crystal, symmetry, case, functional, remark, result
half-Heusler HfRhAs, F-43m, -, mBEEF, -, electron effective mass 0.18 m_e
Pt5PdZn2, Pbam, -, HSE03, -, D(E) averaged from about 0.4 eV below to about 0.4 eV above E_F 0.679 states/eV per atom
TiCuGaGe, P4/nmm, -, r²SCAN, -, L* 77; color coordinate a* -1; b* -1; chroma C* 2
Zn4Se3S, P-43m, "temperature: 600, bands: hse06, carriers: holes, doping: 19", phonons at Γ and the response to a field (r2SCAN+rVV10), -, DC dielectric constant specified in the AMSET settings 9.1; effective polar optical phonon energy 34 meV
amorphous Nb0.3Cu0.2Ni0.2Ti0.15Zr0.15, -, -, r²SCAN, a learned potential made the glass, density ρ 7.65 g/cm3
CaCuAs, P6_3/mmc, valence-band holes, HSE06 with spin–orbit coupling, -, maximum S²σ/τ at room temperature 3.7 ×10¹⁰ W/(m K² s); maximum S²σ/τ at 600 K 12 ×10¹⁰ W/(m K² s); maximum S²σ/τ at 900 K 24 ×10¹⁰ W/(m K² s)
(H3O)SbBr6·2H2O, P2_1/c, -, r2SCAN+rVV10, -, ΔE_hull 0.0 meV per atom; crystal binding energy relative to isolated atoms 2.96 eV per atom; density ρ 3.65 g/cm3; formation energy E_f calculated with spin–orbit coupling (SOC) -0.808 eV per atom
FeC2N2S2, P-1, -, DFT-LDA, -, magnetic moment per atom 0.00 Bohr magnetons per atom
AgMgVCl6, P-31c, -, r2SCAN+U, -, average QTAIM atomic volume of Ag 19.8 Å3; average QTAIM atomic volume of Mg 5.5 Å3; average QTAIM atomic volume of V 9.4 Å3; average QTAIM atomic volume of Cl 28.2 Å3
AgCuIn2S4, I-42m, -, r²SCAN, -, strong-absorption onset (α = 10 μm⁻¹) 1.960 eV; R at 589 nm 24.37 %; RI at 589 nm 2.803; optical extinction coefficient at a wavelength of 589 nm 0.601; RI at 193 nm 2.319; optical extinction coefficient at a wavelength of 193 nm 1.659
Hf3B4, Immm, -, r²SCAN, -, "ħω_p,a 5.7 eV; ω_p (E ∥ b) 3.8 eV; Drude plasma energy ħω_p in the c direction 3.3 eV"
beta-krypton difluoride, -, -, rVV10, -, lowest Γ-point phonon frequency excluding acoustic modes (imaginary reported as negative) 43.09 cm^-1
SrCaBr2, R-3m, -, RPA@r2SCAN, -, ΔE_f -1.64 eV per atom
Cd4SeS3, R3m, electron carriers, HSE06 with spin–orbit coupling, -, maximum S²σ/τ at room temperature 1.6 ×10¹⁰ W/(m K² s); maximum S²σ/τ at 600 K 4.3 ×10¹⁰ W/(m K² s); maximum S²σ/τ at 900 K 7.8 ×10¹⁰ W/(m K² s)
BaCaVF7, P2_1/c, -, HSE, -, theoretical minimum direct band gap 3.70 eV
lithium tetrabromogallate, P2_1/c, "(010) face, 2 Br (out of GaBr3) termination above GaBr (out of GaBr3), Br, Li, Li, Br and GaBr3, from the bulk band edges", HSE, -, CBM depth below vacuum 3.32 eV
AlHS, Pnnm, -, r2SCAN+rVV10, -, density ρ 1.95 g/cm3; formation energy with respect to competing phases 41 meV per atom; crystal binding energy relative to isolated atoms 3.75 eV per atom
zinc tungstate, C2/c, -, r2SCAN+rVV10, -, d_NN(W–O) 1.77 Å; d_NN(Zn–O) 1.94 Å
MnInTeO6, Pc, -, r2SCAN+U, -, ΔE_hull 36 meV per atom; density ρ 6.26 g/cm3; formation energy E_f calculated with spin–orbit coupling (SOC) -1.628 eV per atom
amorphous Bi0.63Pb0.37Ox, -, -, r2SCAN+rVV10, a learned potential made the glass, density ρ 8.38 g/cm3
La2ScN3, P6_3/mmc, -, r²SCAN, -, cell volume per atom 19.2 Å3/atom
NH4CuPO4·H2O, Pmn2_1, -, r2SCAN+U+rVV10, -, copper site moment 0.77 μB
Ca3Mo2O7, Cc, -, r2SCAN+U, -, largest local moment 1.05 μB; μ_0M 0.00 T; ferromagnetic stabilization energy relative to the lowest competing magnetic order -39 meV per magnetic atom
arsenopyrite-type iridium pernitride, -, electron carriers, r2SCAN with spin–orbit coupling, "The undoped crystal's own electrons and holes change the coefficient by 10 μV/K or more up to 10¹⁹ per cm³ at 600 K and up to 10²⁰ at 900 K, and the second set's often at heavier doping and lower temperature too. Those values, of which some even have their sign reversed, hang on the gap, and on giving electrons and holes the same relaxation time. r2SCAN usually makes a gap too narrow. HSE06 gives these bands a gap of 1.10 eV", thermopower at 900 K for a doping level of 1e+18 cm⁻³ 191 μV K⁻¹; thermopower at 900 K for a doping level of 1e+19 cm⁻³ 136 μV K⁻¹; thermopower at 900 K for a doping level of 1e+20 cm⁻³ -269 μV K⁻¹; thermopower at 900 K for a doping level of 1e+21 cm⁻³ -225 μV K⁻¹
Na2LiBa4AgTe4F4, P-4m2, -, r2SCAN+rVV10, -, magnetic moment per atom 0.00 Bohr magnetons per atom
CaLaIn4, F-43m, -, r²SCAN, -, L* 80; color coordinate a* 3; b* -2; chroma C* 4
NdMg2Cu9, P6_3/mmc, -, r²SCAN, -, PDOS(E_F) of neodymium 5d orbitals per eV per atom of Nd 0.94; PDOS(E_F) of copper 3d orbitals per eV per atom of Cu 0.099
BaV2F6, P-31m, -, TM, not the ground state, magnetic moment per atom 0.67 Bohr magnetons per atom
"β-Al1.25In0.5Ga0.25O3–β-Al0.75In0.5Ga0.75O3 heterointerface, (−201) orientation, at the in-plane lattice constant of β-Al1.25In0.5Ga0.25O3", -, -, a dielectric-dependent hybrid with spin–orbit coupling, -, ΔE_c (second layer relative to the first layer) -0.405 eV; theoretical energy gap of the first layer 5.589 eV; theoretical energy gap of the second layer 4.985 eV
C9H14O2, P2_1, -, r2SCAN+rVV10, -, 11 component of the elastic stiffness tensor in Voigt notation 20.5 GPa; 12 component of the elastic stiffness tensor in Voigt notation 5.1 GPa; 13 component of the elastic stiffness tensor in Voigt notation 6.2 GPa; 22 component of the elastic stiffness tensor in Voigt notation 19.5 GPa; 23 component of the elastic stiffness tensor in Voigt notation 9.7 GPa; 33 component of the elastic stiffness tensor in Voigt notation 20.2 GPa
Sc6NiSi2, P-62m, -, r²SCAN, -, unscreened Drude plasma frequency ħω_p 2.35 eV; lowest principal unscreened plasma frequency 1.30 eV; lowest plasmon frequency 14.75 eV; solar absorptance of an opaque sample 49 %; luminous transmittance of a 10 nm thick film 30 %; energy width ΔE of the hyperbolic window 0.00 eV
Ba2Hf3O8, C2/m, "F(O) center, crystallographic position 8j, x/a = 0.09, y/b = 0.22, z/c = 0.89", r2SCAN with HSE06 band edges, -, FWHM at room temperature of the luminescence from hole capture by a centre of charge 0 0.70 eV